Q: What does r2SCAN meta-GGA give for KHf3P4 (No. 166)?
A: The ρ_calc is 6.83 g/cm³, the cohesive energy is 5.37 eV atom⁻¹ and the total DOS at the Fermi energy is 0.239 per eV per atom.

Task: estimate the DFT (PBE) result for the La2Ir3Al(10-11) surface (No. 166).
Answer: surface formation energy 1.30 J m-2

Q: What does DFT (PBEsol) give for BaSrNBr (P2/m) (remark: doubtful)?
A: The directionally averaged hole effective mass (harmonic mean) is 1.489 m0.

Task: estimate the DFT (PBEsol) result for VNb3N4 (No. 187).
Answer: electronic density of states near the Fermi level (within about 0.2 eV) 0.147 states/eV per atom